δ-TaN in Fm-3m | vdW-DF-cx | energy of formation: -1.07 eV per atom [measured: TaN (phase not stated): formation enthalpy = -58.2 kcal/mol (298 K)]
orthorhombic V<sub>3</sub>BO in Cmcm | DFT (r2SCAN) | energy of formation: -1.25 eV per atom
Ca4La2Bi3O2 in I4/mmm | r²SCAN+rVV10 | energy of formation: -1.91 eV per atom
hexagonal Pt<sub>2</sub>InSb in P-6m2 | r²SCAN+rVV10 | energy of formation: -0.56 eV per atom
cubic Nb<sub>6</sub>MoPt in Pm-3 | DFT (r2SCAN) | energy of formation: -0.24 eV per atom
tetragonal Ti<sub>2</sub>IrPtNi<sub>2</sub>Al<sub>2</sub> in P-4m2 | BLYP (remark: doubtful: it includes the strain energy of another functional's geometry) | energy of formation: -0.80 eV per atom
MgTaPt2 in P4/mmm | DFT (PBEsol) | energy of formation: -0.75 eV per atom
tetragonal Ga<sub>2</sub>Sn<sub>3</sub> in I4/mmm | DFT (r2SCAN) | energy of formation: 0.23 eV per atom